Computed values

| formula | symmetry | method | remark | result | experimental value |
|---|---|---|---|---|---|
| ScNiSr3O6 | C2/c | r²SCAN+U | - | ΘCW 14 K | - |
| CrB | Cmcm | r2SCAN | The state that began with all its spins parallel has lost its moments, and lies 7.7 meV per spin above this order in r2SCAN, which is far less than parallel spins do in the model. So its spins don't follow the model, and none of these values can be relied on | ΘCW -149 K | - |
| Nb2Gd4Na2K2O13 | C2/c | r2SCAN | - | ΘCW -12 K | - |
| FeAg2I4 | I-42m | r²SCAN+U+rVV10 | - | ΘCW -8.3 K | - |
| RuBiBa2O6 | Fm-3m | r2SCAN | - | ΘCW -152 K | - |
| Li4VBr6F | Cm | r²SCAN+U+rVV10 | - | ΘCW -1.0 K | - |
| SnFeSr2O6 | P4/mmm | r2SCAN | - | ΘCW 647 K | - |
| RuK2Br6 | C2/m | r²SCAN+rVV10 | - | ΘCW -81 K | - |
| RbGdSe2 | R-3m | r²SCAN+rVV10 | - | ΘCW -11 K | - |
| Cs3Mo2Br9 | P63/mmc | r²SCAN+U+rVV10 | - | ΘCW -201 K | - |
| MnCo5O12 | C2/m | r²SCAN+U+rVV10 | - | ΘCW -9.2 K | - |
| TiTlNa2Br6 | P1 | r²SCAN+U+rVV10 | - | ΘCW 0.74 K | - |
| CoLi6Cl8 | Fm-3m | r²SCAN+U | - | ΘCW -7.7 K | - |
| La2AlGe2 | C2/c | r2SCAN | - | ΘCW 123 K | - |
| C8H18Cl3FeN2O6 | C2 | r²SCAN+U+rVV10 | - | ΘCW -2.2 K | - |
| Li5CrCl8 | Cmmm | r²SCAN+U | - | ΘCW 0.53 K | - |
| AgGdSeS | P21 | r2SCAN | - | ΘCW -4.2 K | - |
| Co3GdBa4O12 | Cm | r²SCAN+U | - | ΘCW -21 K | - |
| Li2NbVS4 | P-6m2 | r2SCAN | - | ΘCW -1480 K | - |
| K2VTe3 | P-1 | r2SCAN | The state that began with all its spins parallel has moments of quite other sizes, and lies 27 meV per spin above this order in r2SCAN+rVV10, which is far less than in the model. So its spins don't follow the model, and none of these values can be relied on | ΘCW -252 K | - |
| MnZnF4 | C2/c | r²SCAN+U | - | ΘCW -13 K | Mn0.5Zn0.5F2 (alloy, rutile, P42/mnm): Curie-Weiss temperature -49.5 K (Curie-Weiss fit 76-295 K, magnetic susceptibility) |
| double perovskite TaCrCa2O6 | - | r²SCAN+U | - | ΘCW -58 K | - |
| VCoTlS3 | P21/m | r2SCAN | - | ΘCW -1000 K; width of the magnon spectrum 261 meV | - |
| AlEu | Pmmn | r²SCAN+U | - | ΘCW 191 K; width of the magnon spectrum 25 meV | - |
| Mg7Cu2O9 | P-1 | r2SCAN | - | ΘCW -161 K | - |
| pyrochroite Mn(OH)2 | P-3m1 | r²SCAN+U+rVV10 | - | ΘCW -16 K | Curie-Weiss temperature -28 K (trigonal) |
| VCrMgO4 | Imma | r2SCAN | - | ΘCW -147 K; width of the magnon spectrum 144 meV | - |
| YVF5 | C2/c | r²SCAN+U | - | ΘCW -0.91 K | - |
| CrAl3Ca4SiBO14 | P1 | r²SCAN+U | - | ΘCW -0.92 K | - |
| C16H28Cl6MnN4 | P-1 | r²SCAN+rVV10 | - | ΘCW -1.4 K | - |
| CaCuPtO4 | Imma | r²SCAN+U | - | ΘCW 10 K | - |
| MgV2O10P2 | C2 | r²SCAN+U | - | ΘCW 2.5 K | - |